Calculated properties

Al3Cu8CoTi4 (space group P4/mmm, no. 123), at 16 GPa
functional: DFT-HSE06
remark: doubtful: the cell isn't fully relaxed
net moment: 0.37 μB per atom

SiTeS (space group Pbam, no. 55)
functional: DFT-HSE06
net moment: 0.00 μB per atom

monoclinic NiCo2Se4 (space group C2/m)
functional: DFT-r2SCAN
net moment: 0.00 μB per atom

In3Sc5Ba2O2 (space group I4/mmm, no. 139)
functional: DFT-r2SCAN
net moment: 0.00 μB per atom

Ti2Fe4O9 (space group P1, no. 1)
functional: r²SCAN+U
net moment: 0.00 μB per atom

FeMn3Ge3 (space group Cmcm, no. 63)
functional: DFT-r2SCAN
net moment: 1.06 μB per atom

Ba2YV3O8 (space group Pmmm)
functional: r²SCAN+U
net moment: 0.00 μB per atom

Mn3CrHf2 (space group R-3m, no. 166), +1.5% uniaxial strain along [1-100]
functional: DFT (LDA)
remark: doubtful
net moment: 0.42 μB per atom

BiTaTi (space group P4/nmm, no. 129)
functional: r²SCAN+rVV10
net moment: 0.00 μB per atom

Zn7MgSe8 (space group F-43m, no. 216)
functional: DFT-HSE06
net moment: 0.00 μB per atom

GaRu4Zr3 (space group P4/mmm, no. 123)
functional: DFT-PBEsol
net moment: 0.00 μB per atom

TiGaInO5 (space group Pnma, no. 62)
functional: DFT-r2SCAN
net moment: 0.00 μB per atom

Hg3Eu (0001) (space group P6_3/mmc, no. 194), 10.1 Å film
functional: DFT-PBEsol
remark: not the ground state
net moment: 1.79 μB per atom

ZnCu2Zr3 (space group P4/mmm, no. 123)
functional: DFT-r2SCAN
net moment: 0.23 μB per atom

V5S4 (space group I4/m, no. 87)
functional: DFT-r2SCAN
net moment: 0.00 μB per atom

IrFe6Ge (space group P4/mmm, no. 123)
functional: DFT-r2SCAN
net moment: 2.18 μB per atom